SrCaSb (I4/mmm); r²SCAN+SOC (remark: The undoped crystal's own electrons and holes change the coefficient by 10 μV/K or more up to 10¹⁸ per cm³ at 300 K, up to 10²⁰ at 600 K and up to 10²¹ at 900 K, and the second set's often at heavier doping and lower temperature too. Those values, of which some even have their sign reversed, hang on the gap, and on giving electrons and holes the same relaxation time. r2SCAN usually makes a gap too narrow); intrinsic S at room temperature (DOS scattering model): -533 uV/K; intrinsic S at T = 600 K (DOS scattering model): -301 uV/K; intrinsic S at T = 900 K (DOS scattering model): -228 uV/K
NbO2 (C2/m); r²SCAN+SOC (remark: The undoped crystal's own electrons and holes change the coefficient by 10 μV/K or more up to 10²¹ per cm³ at 300 K, up to 10²¹ at 600 K and up to 10²¹ at 900 K, and the second set's often at heavier doping and lower temperature too. Those values, of which some even have their sign reversed, hang on the overlap, and on giving electrons and holes the same relaxation time. r2SCAN can close a real gap. HSE06 gives these bands a gap of 0.33 eV); intrinsic S at room temperature (DOS scattering model): -70 uV/K; intrinsic S at T = 600 K (DOS scattering model): -80 uV/K; intrinsic S at T = 900 K (DOS scattering model): -81 uV/K
RbAuI3 (C2/m); r²SCAN+SOC (remark: The undoped crystal's own electrons and holes change the coefficient by 10 μV/K or more up to 10¹⁹ per cm³ at 600 K and up to 10²⁰ at 900 K, and the second set's often at heavier doping and lower temperature too. Those values, of which some even have their sign reversed, hang on the gap, and on giving electrons and holes the same relaxation time. r2SCAN usually makes a gap too narrow. HSE06 gives these bands a gap of 0.79 eV); intrinsic S at room temperature (DOS scattering model): -417 uV/K; intrinsic S at T = 600 K (DOS scattering model): -385 uV/K; intrinsic S at T = 900 K (DOS scattering model): -298 uV/K
Ti2Pt2InSb (I-42d); r²SCAN+SOC (remark: The undoped crystal's own electrons and holes change the coefficient by 10 μV/K or more up to 10¹⁸ per cm³ at 600 K and up to 10¹⁹ at 900 K, and the second set's often at heavier doping and lower temperature too. Those values hang on the gap, and on giving electrons and holes the same relaxation time); intrinsic S at T = 600 K (DOS scattering model): 49 uV/K; intrinsic S at T = 900 K (DOS scattering model): 145 uV/K
In7GeIrO8 (#216); HSE06+SOC; intrinsic S at T = 900 K (DOS scattering model): -619 uV/K
Ca3AlAs3 (Pnma); HSE06+SOC; intrinsic S at T = 600 K (DOS scattering model): -668 uV/K; intrinsic S at T = 900 K (DOS scattering model): -595 uV/K
In2SiS3 (#2); HSE06+SOC; intrinsic S at T = 900 K (DOS scattering model): -220 uV/K
Sn2AgAs3 (#9); HSE06+SOC; intrinsic S at room temperature (DOS scattering model): -150 uV/K; intrinsic S at T = 600 K (DOS scattering model): -96 uV/K; intrinsic S at T = 900 K (DOS scattering model): -67 uV/K